DFT results

Task: estimate the r²SCAN result for MgHgS2 (Pna21).
Answer: per-atom electron population of the occupied Hg(5d) states 10, centre of gravity of the occupied Hg 5d states with respect to the top of the valence band -5.83 eV, per-atom electron population of the occupied S(3p) states 5.3 and centre of gravity of the occupied S 3p states with respect to the top of the valence band -1.87 eV

Task: estimate the r²SCAN result for monoclinic Nb4C3 (C2/m, no. 12).
Answer: modulus of elasticity in shear 147 GPa and tensile modulus 369 GPa